Computed values

C5H2Cl2N4 in P212121 / r²SCAN+rVV10 / electron m* (∥ a): 1.5 mₑ / electron effective mass along the b axis: 5.3 mₑ
monoclinic ordered RuSb0.5As1.5 in Pm, conduction electrons / HSE06 + spin-orbit coupling / thermoelectric power (TEP) at 300 K with doping of 1e+18 per cubic centimetre: -499 μV/K / thermoelectric power (TEP) at 300 K with doping of 1e+19 per cubic centimetre: -305 μV/K / thermoelectric power (TEP) at 300 K with doping of 1e+20 per cubic centimetre: -134 μV/K / thermoelectric power (TEP) at 300 K with doping of 1e+21 per cubic centimetre: -43 μV/K
monoclinic AgSeF5 in Cc / r2SCAN / ratio of bulk modulus to shear modulus: 2.67 / longitudinal sound velocity vL: 2.35 km s⁻¹ / speed of sound (transverse waves): 1.18 km s⁻¹ / Debye-averaged speed of sound: 1.32 km s⁻¹ / Debye temperature TD: 161 K / theoretical minimum κL: 0.44 W/m·K
orthorhombic BaCa5 in Cmmm / r2SCAN / mean Bader atomic volume of barium: 43.0 Å^3 / mean Bader atomic volume of calcium: 47.4 Å^3
Pb2CuO4 in I4/mmm / HSE06 / atomic volume: 13 Å³ per atom
bixbyite In2O3 in Ia-3, (C(O) + Ge(In)) complex / HSE06 (remark: the host may rearrange around C_O–Ge_In(+5); C_O–Ge_In(+5) may not be converged) / transition level (5+/3+) above Ev: 1.55 eV / transition level (5+/3+) below Ec: 1.05 eV
CaSe(100) [Fm-3m]/SrP(10-10) [P-62m] / r²SCAN+rVV10 with HSE06 band edges / valence-band edge of the film above that of the substrate: -1.51 eV / conduction-band edge of the film above that of the substrate: 0.20 eV
V2O3(SeO4)2 in C2/c, Mo on V's site / r²SCAN with HSE06 band edges / 300 K emission peak width (FWHM) for capture of a VBM hole by the 0 charge state: 0.57 eV
La2Ge2Se in R-3m, at 6 GPa / HSE06 / density of states N(E) averaged over approximately EF ± 0.2 eV: 0.237 states/eV per atom
orthorhombic NH4W(N2H5)S4 in Pnma / r²SCAN+rVV10 / E_above_hull: 69 meV per atom / energy of cohesion: 3.68 eV per atom / crystallographic density Dx: 2.85 g/cc / formation energy per atom including spin-orbit coupling: -0.375 eV per atom
tetragonal Y3Co2Al5 in P4/mbm / r2SCAN / maximum local spin magnetic moment μ_spin within a sphere: 0.67 μ_B / average spin splitting within 1 eV below the valence band maximum: 0.027 eV / average spin splitting in the lowest 1 eV of unoccupied states: 0.028 eV
hexagonal ZrAgSi in P-6m2 / r2SCAN / EFG tensor eigenvalue Vzz for Si: 3.33 ×10²¹ V/m² / asymmetry parameter η of the Si EFG tensor: 0.00
orthorhombic Sr4SbBr5 in Immm / r²SCAN+rVV10 / electron m* (∥ a): 0.24 mₑ / electron effective mass along the b axis: 0.41 mₑ / electron effective mass along the c axis: 2.9 mₑ
Mo13Mn3 in Amm2 / r2SCAN / 4d-projected local density of states at the Fermi level per eV per molybdenum atom: 0.55 / 3d-projected local density of states at the Fermi level per eV per manganese atom: 0.69
orthorhombic Ba12CaAg5 in Immm / r2SCAN / E_above_hull: 19 meV per atom / energy of cohesion: 2.41 eV per atom / crystallographic density Dx: 4.30 g/cc
HfZrMn4 in R3m / r2SCAN / net magnetization: 0.7 μ_B/atom